Calculated properties

Rh5Cd2In37 intermetallic (space group P422, #89)
functional: DFT-r2SCAN
magnetic moment: 0.00 μB/formula unit

orthorhombic perovskite BaTiO3
functional: r2SCAN+rVV10
total magnetic moment: 0.00 μB/formula unit

Ti5Be2B8 (titanium beryllium boride) (space group Amm2, #38)
functional: DFT-r2SCAN
net magnetic moment per formula unit: 0.00 μB

Sc2TaAlC2 (scandium tantalum aluminum carbide) (space group P63/mmc, #194)
functional: DFT-PBEsol
net moment: 0.00 μB/formula unit

Ba3Mn2Cu4As2Te4 (space group I4/mmm, #139)
functional: r2SCAN+rVV10
net magnetic moment: 0.00 μB per formula unit

LaAu3C3 (lanthanum gold carbide) (space group P-1, #2)
functional: DFT-r2SCAN
total spin moment: 0.00 μB per formula unit

Cr3SiB4 (space group Pmmm)
functional: DFT-r2SCAN
magnetic moment per formula unit: 0.00 μB

LiCa2SbTe4 (space group I4/mmm)
functional: rev-vdW-DF2
magnetic moment: 0.00 μB/formula unit

AgNbSe2 (silver niobium selenide) (space group P63/mmc, #194)
functional: DFT-PBE
total spin moment: 0.00 μB per formula unit

Cr2AgCu (space group P4/mmm)
functional: HSE12
remark: doubtful: it relaxed to a cell whose proportions differ from the given one's by over 8%
total magnetic moment per formula unit: 0.00 μB

UWO5 (uranium tungsten oxide) (space group P2221, #17)
functional: r2SCAN+U
remark: the magnetic order is undecided
total magnetic moment: 0.50 μB/formula unit

SrW2Ni (space group I4/mmm)
functional: DFT-r2SCAN
net moment: 0.00 μB/formula unit